DFT results

PET-OMat-S (machine-learned potential) gives Co3Ta4 (P6/mmm, no. 191) a stiffness matrix element C44 of 57.45 GPa, a ν_VRH of 0.304, a vL (polycrystal) of 4.731 km s⁻¹, a polycrystalline transverse sound velocity of 2.508 km s⁻¹ and a θD from the mean sound velocity of 340.9 K.

SevenNet-l3i5 (machine-learned potential) predicts that SnCu4Sb (P4mm, no. 99) has a stiffness matrix element C44 of 14.53 GPa, a ν_VRH of 0.415, a vL (polycrystal) of 3.785 km s⁻¹, a polycrystalline transverse sound velocity of 1.445 km s⁻¹ and a θD from the mean sound velocity of 192.1 K.

BEEF-vdW predicts that RhRb5SeO2 (P4/mmm, no. 123) has a stiffness matrix element C44 of 7.40 GPa, a maximum spin magnetic moment on a single atom of 1.343 Bohr magnetons, a ν_VRH of 0.286, a vL (polycrystal) of 3.047 km s⁻¹, a polycrystalline transverse sound velocity of 1.667 km s⁻¹ and a θD from the mean sound velocity of 169.9 K.

MACE-MPA-0+D3(BJ) (machine-learned potential) gives TaHfAlO6 (P4_2nm, no. 102) a stiffness matrix element C44 of 115.6 GPa, a ν_VRH of 0.280, a vL (polycrystal) of 6.647 km s⁻¹, a polycrystalline transverse sound velocity of 3.675 km s⁻¹ and a θD from the mean sound velocity of 546.4 K.